Calculated properties

- monoclinic H2KNO3Se (P2_1/c): r²SCAN+rVV10 unit-cell volume 418.2 Å³, number of atoms in the cell 32
- orthorhombic NaO5PTc (Pna2_1): r2SCAN meta-GGA unit-cell volume 394.2 Å³, number of atoms in the cell 32, volume per atom 12.32 Å³
- monoclinic O4SeSn2 (Cm): r²SCAN+rVV10 unit-cell volume 2191 Å³, number of atoms in the cell 154
- monoclinic ClGd3S8Si2 (C2/c): r2SCAN meta-GGA unit-cell volume (56 atoms) 1253 Å³, volume per atom 22.38 Å³
- tetragonal ordered CdSe0.5Te0.5 (I-42d): Stillinger-Weber (force field) unit-cell volume 491.1 Å³, number of atoms in the cell 16, volume per atom 30.69 Å³
- rhombohedral Co4FeNi2 (R3m): MEAM (force field) unit-cell volume (hexagonal axes, 21 atoms) 234.2 Å³, volume per atom 11.15 Å³
- tetragonal F3Li2Na (I4/mmm): DFT (PBEsol) unit-cell volume 127.2 Å³, number of formula units Z 2
- IrPtPd2Ge4 (Pm): PET-OMAD-S (machine-learned potential) unit-cell volume 125.9 Å³, number of formula units Z 1
- orthorhombic ordered TaW0.5Mo0.5C2 (Amm2): DFT (PBEsol) unit-cell volume (16 atoms) 172.0 Å³
- orthorhombic BPtY (Pbca): r2SCAN meta-GGA unit-cell volume (24 atoms) 426.7 Å³
- trigonal C4Ge3Sn (P3m1): DFT (PBEsol) unit-cell volume 103.0 Å³, number of formula units Z 1
- Co3Ni5Si4 (P3m1): DFT (PBEsol) unit-cell volume 126.1 Å³, number of formula units Z 1
- MgScPdCu (F-43m): DFT-LDA unit-cell volume (16 atoms) 248.5 Å³, volume per atom 15.53 Å³
- trigonal O6Sn2W (P3): r²SCAN+rVV10 unit-cell volume (Z = 1) 127.6 Å³
- tetragonal BiSe4Ta (I4_1/amd): PET-MAD-S 1.6 (machine-learned potential) unit-cell volume 1262 Å³, number of atoms in the cell 24
- orthorhombic GeHfRh (Pnma): r2SCAN meta-GGA unit-cell volume (12 atoms) 196.2 Å³
- As3SeCl (P31m): r²SCAN+rVV10 unit-cell volume 409.8 Å³, number of atoms in the cell 15
- Nb2Ti3C5 (C2/m): r²SCAN+D3(BJ)-ATM unit-cell volume (Z = 2) 210.7 Å³
- Ti5NbNi4 (P4/mmm): r2SCAN meta-GGA unit-cell volume 142.7 Å³, number of atoms in the cell 10, volume per atom 14.27 Å³
- CrFePd3Pt3 (Amm2): r2SCAN meta-GGA unit-cell volume 234.7 Å³, number of formula units Z 2, volume per atom 14.67 Å³
- orthorhombic O4TiW (Pmn2_1): vdW-DF-cx unit-cell volume (12 atoms) 129.8 Å³, volume per atom 10.82 Å³
- hexagonal Al4N12Y15 (P6_3/m): r2SCAN meta-GGA unit-cell volume (Z = 2) 1025 Å³
- MgAl (R-3m): PET-OMAD-S (machine-learned potential) unit-cell volume (hexagonal axes) 113.6 Å³, number of atoms in the cell 6, volume per atom 18.93 Å³
- hexagonal ordered InP0.5As0.5 (P-6m2): DFT (PBEsol) unit-cell volume (4 atoms) 86.91 Å³
- trigonal Bi3GeSbSe7 (P3m1): rev-vdW-DF2 unit-cell volume 330.0 Å³, number of atoms in the cell 12
- enargite-type Cu3PSe4: r2SCAN meta-GGA unit-cell volume 326.4 Å³, number of atoms in the cell 16
- tetragonal AgCuPt12Zr2 (I4/mmm): PET-OMAD-S (machine-learned potential) unit-cell volume 489.9 Å³, number of atoms in the cell 32
- rhombohedral Ir3La (R-3m): DFT (PBEsol) unit-cell volume (hexagonal axes) 652.0 Å³, number of formula units Z 9
- monoclinic Hg8S6SeTe (Pm): Stillinger-Weber (force field) unit-cell volume 422.8 Å³, number of formula units Z 1
- CdZn4S4Se (R3m): rev-vdW-DF2+U unit-cell volume (hexagonal axes) 631.5 Å³, number of atoms in the cell 30
- monoclinic CdHgS2 (Cm): Stillinger-Weber (force field) unit-cell volume 199.9 Å³, number of formula units Z 2
- triclinic Cu2HgO4 (P-1): r²SCAN+rVV10 unit-cell volume 88.97 Å³, number of atoms in the cell 7